When trigonal magnesium bismuthide is calculated with PBE+D3, the c33 is 76.0 GPa, the c44 is 17.8 GPa and the c66 is 15.1 GPa.
When ZrAgZn (P-6m2) is calculated with SevenNet-0 (machine-learned potential), the min. optical phonon freq. at Γ (imag. as negative) is 62.22 cm⁻¹.
We ran r2SCAN+U+rVV10 on high-temperature monoclinic chromium triiodide and found that its B/G is 1.58, its longitudinal sound velocity vL is 2.49 km s⁻¹, its transverse wave speed cT is 1.46 km s⁻¹, its vm is 1.62 km s⁻¹, its Debye temperature θD is 148 K and its minimum lattice thermal conductivity is 0.28 W/m-K.
When V4Rh5As5 (I-4) is calculated with r2SCAN shifted to the HSE06 gap, the computed E_onset − Eg is 0.30 eV, the E_onset (direct absorption, α = 10/μm) is 1.75 eV, the direct contribution to the absorption coefficient at 589 nm is 33 per μm and the theoretical maximum power conversion efficiency of a 0.5 μm thick solar cell from direct absorption is 23.7 %.
We ran r2SCAN+U and HSE06 on Mn2Te3O8 (C2/c) and found that its wavenumber of the highest-lying longitudinal polar phonon is 768 cm⁻¹.
We ran r2SCAN+rVV10 shifted to the HSE06 gap on Rb3LaPu2Se6 (C2/m) and found that its computed E_onset − Eg is 0.48 eV, its E_onset (direct absorption, α = 10/μm) is 3.67 eV, its direct contribution to the absorption coefficient at 589 nm is 0.00 per μm and its theoretical maximum power conversion efficiency of a 0.5 μm thick solar cell from direct absorption is 9.3 %.
When Hf6AlP2 (P-62m) is calculated with r²SCAN, the L* (CIELAB colour) is 81, the CIELAB a* is -4, the colour coordinate b* is 12 and the C* (CIELAB color) is 12.
When cubic germanium telluride is calculated with r2SCAN+SOC (remark: The undoped crystal's own electrons and holes change the coefficient by 10 μV/K or more up to 10¹⁸ per cm³ at 300 K, up to 10¹⁹ at 600 K and up to 10²⁰ at 900 K, and the second set's often at heavier doping and lower temperature too. Those values hang on the gap, and on giving electrons and holes the same relaxation time. r2SCAN can close a real gap. HSE06 gives these bands a gap of 0.29 eV), the Seebeck coefficient at zero doping and T = 300 K is 78 μV/K, the Seebeck coefficient at zero doping and T = 600 K is 68 μV/K and the Seebeck coefficient at zero doping and T = 900 K is 40 μV/K.